With r²SCAN with HSE06 band edges, we obtain for Li on Be's site in BeSeO3·H2O [P212121] a transition level above valence band (0/-1) of 1.87 eV and a transition level below conduction band (0/-1) of 4.71 eV.
With r²SCAN+U, we obtain for CoMnAlO$_{4}$ [P4$_{1}$22] a mean Bader basin volume (Co) of 11.0 Å³, a mean Bader basin volume (Mn) of 7.8 Å³, a mean Bader basin volume (Al) of 3.2 Å³ and a mean Bader basin volume (O) of 12.2 Å³.